First-principles data

Within DFT-r2SCAN, a (001) slab of ThCr2Si2-type Co2SrSi2 (terminated by half a layer of Sr over Si) is found to have an azimuthally averaged tensile surface stress of 1.3 N/m.
Within DFT-r2SCAN, a (10-10) slab of trigonal Al2GdSi2 (space group P-3m1) (terminated by half a layer of Gd over AlSi) is found to have an azimuthally averaged tensile surface stress of 0.8 N/m.